With r2SCAN, we obtain for recoil-free γ-ray resonance absorption by ruthenium-99 in CeRuIn2 (Cmcm, No. 63) an isomer shift (IS) at the Ru site relative to Ru metal of -0.60 mm/s, a quadrupolar coupling constant at the Ru nucleus of 1.55 mm/s, an EFG tensor eigenvalue V_zz for Ru of 20.0 ×10²¹ V/m² and an asymmetry parameter η of the Ru EFG tensor of 0.14.

With r2SCAN, we obtain for recoil-free γ-ray resonance absorption by ruthenium-99 in Zr2Ru (Cmcm, No. 63) an isomer shift (IS) at the Ru site relative to Ru metal of -0.02 mm/s, a quadrupolar coupling constant at the Ru nucleus of -0.26 mm/s, an EFG tensor eigenvalue V_zz for Ru of -3.38 ×10²¹ V/m² and an asymmetry parameter η of the Ru EFG tensor of 0.14.

Calculations on recoil-free γ-ray resonance absorption by ruthenium-99 in Ru2TaGe (I4/mmm, No. 139) with r2SCAN yield an isomer shift (IS) at the Ru site relative to Ru metal of -0.47 mm/s, a quadrupolar coupling constant at the Ru nucleus of -0.01 mm/s, an EFG tensor eigenvalue V_zz for Ru of -0.074 ×10²¹ V/m² and an asymmetry parameter η of the Ru EFG tensor of 0.00.

With r2SCAN, we obtain for recoil-free γ-ray resonance absorption by ruthenium-99 in Fe2RuIr6 (P-1, No. 2) an isomer shift (IS) at the Ru site relative to Ru metal of -0.18 mm/s, a quadrupolar coupling constant at the Ru nucleus of 0.29 mm/s, an EFG tensor eigenvalue V_zz for Ru of 3.80 ×10²¹ V/m² and an asymmetry parameter η of the Ru EFG tensor of 0.82.

Calculations on recoil-free γ-ray resonance absorption by ruthenium-99 in La2FeRuAs2O2 (P-4m2, No. 115) with r2SCAN yield an isomer shift (IS) at the Ru site relative to Ru metal of -0.46 mm/s and an asymmetry parameter η of the Ru EFG tensor of 0.00.

With r2SCAN, we obtain for recoil-free γ-ray resonance absorption by ruthenium-99 in pentlandite-type Co8RuS8 an isomer shift (IS) at the Ru site relative to Ru metal of -0.54 mm/s, a quadrupolar coupling constant at the Ru nucleus of -0.04 mm/s, an EFG tensor eigenvalue V_zz for Ru of -0.54 ×10²¹ V/m² and an asymmetry parameter η of the Ru EFG tensor of 0.46.

With r2SCAN, we obtain for recoil-free γ-ray resonance absorption by ruthenium-99 in Hf2RuRh (Pmma, No. 51) an isomer shift (IS) at the Ru site relative to Ru metal of -0.08 mm/s, a quadrupolar coupling constant at the Ru nucleus of 0.04 mm/s, an EFG tensor eigenvalue V_zz for Ru of 0.55 ×10²¹ V/m² and an asymmetry parameter η of the Ru EFG tensor of 0.58.